Computed values

At the r²SCAN+SOC level, Bi3Sb2Se [Immm, orthorhombic] shows a unit-cell volume of 377.0 Å³ and a number of formula units Z of 2.
According to SevenNet-0 (machine-learned potential), ordered In1.5Ga0.5O3 [R3, rhombohedral] has a volume of the conventional unit cell (hexagonal axes, 30 atoms) of 372.4 Å³.
At the PET-OMat-S (machine-learned potential) level, AgCuAs2S2 [Pmn21] shows a cell volume (Z = 2) of 261.0 Å³ and a volume per atom of 21.75 Å³.
According to vdW-DF-cx, Ga2Ni2YC [P4/mmm, tetragonal] has a volume of the unit cell of 82.27 Å³ and a number of atoms in the cell of 6.